| crystal | symmetry | theory | net moment per formula unit [μB] |
|---|---|---|---|
| PtSiS | Pca2<sub>1</sub>, #29 | HSE06 | 0.00 |